PBEsol, harmonic predicts that BeSc in No. 221 has a ratio of the lowest phonon gap's upper edge to its lower (1 if there is no gap) by PBEsol of 1.1, a zero-point energy by PBEsol of 50.5 meV per atom and a vibrational entropy at 298 K by PBEsol of 46.0 J/(mol K).
PET-OMAD-S (machine-learned potential) predicts that C<sub>4</sub>Hf<sub>3</sub>Ti in No. 221 has a mean linear thermal expansion coefficient at 300 K of 6.597 10⁻⁶/K, a mean Grüneisen parameter at 300 K of 1.731, a heat capacity at constant pressure at 300 K of 153.28 J/(mol K) and an entropy at 298.15 K of 154.56 J/(mol K).
DFT-PBEsol gives sodium yttrium oxide (NaYO2) in No. 166 an entropy at 298.15 K of 88.68 J/(mol K).
r2SCAN, harmonic gives F<sub>6</sub>HgSr<sub>2</sub> in No. 189 a ratio of the lowest phonon gap's upper edge to its lower (1 if there is no gap) by r2SCAN of 1, a zero-point energy by r2SCAN of 38.0 meV per atom and a vibrational entropy at 298 K by r2SCAN of 266.4 J/(mol K).
PET-OMAD, harmonic, at constant volume, on a structure that the potential relaxed and DFT didn't predicts that AuBaLiSr in No. 59 has a harmonic heat capacity at 298 K by a learned potential of 96.0 J/(mol K).
PBEsol, quasi-harmonic to first order, at constant pressure, with the electrons' part, if any predicts that CSi<sub>3</sub>Ti<sub>5</sub> in No. 193 has a heat capacity at constant pressure at 300 K by PBEsol of 192.6 J/(mol K).
DFT-PBEsol gives Al<sub>3</sub>Ru<sub>4</sub>Si in No. 229 a mean linear thermal expansion coefficient at 300 K of 7.994 10⁻⁶/K, a mean Grüneisen parameter at 300 K of 1.974, a heat capacity at constant pressure at 300 K of 182.16 J/(mol K) and an entropy at 298.15 K of 196.16 J/(mol K).
r2SCAN, quasi-harmonic to first order, at constant pressure, with the electrons' part, if any gives Tm<sub>2</sub>Zn<sub>17</sub> in No. 166 a heat capacity at constant pressure at 300 K by r2SCAN of 473 J/(mol K).